{"compound": "NbMnIr2", "space_group": "P4/mmm", "method": "r2SCAN meta-GGA", "log-log slope of magnetic moment versus volume": 1.52, "bulk modulus under hydrostatic loading [GPa]": 219}